Computed values

DFT (PBEsol) predicts that Y2InCu3 [P4mm] has a cell volume V (6 atoms) of 112.2 Å³ and a volume per atom of 18.70 Å³.

Stillinger-Weber (force field) predicts that Cd₅S₂SeTe₂ [R3m] has a unit cell volume (hexagonal axes) of 864.5 Å³ and a number of formula units Z of 3.

DFT (PBE) predicts that YScN₂ [P4/mmm] has a cell volume V of 52.96 Å³ and a number of atoms in the cell of 4.

rev-vdW-DF2 predicts that Hf2WS3Te3 [Cm] has a volume of the conventional unit cell of 427.5 Å³ and a number of atoms in the cell of 18.

SevenNet-l3i5 (machine-learned potential) gives LaGeNbO6 [P-31c] a volume of the conventional unit cell (18 atoms) of 245.0 Å³ and a volume per atom of 13.61 Å³.

DFT (PBEsol) predicts that BiAuF6 [Fm-3m] has a unit cell volume (32 atoms) of 649.8 Å³.

DFT (PBEsol) gives Cu₄AsTe₃ [Cmm2] a volume of the conventional unit cell (32 atoms) of 656.3 Å³ and a volume per atom of 20.51 Å³.

MACE-MPA-0 (machine-learned potential) gives Cu₂FeI₄ [I4̄2m] a unit cell volume (Z = 2) of 459.3 Å³.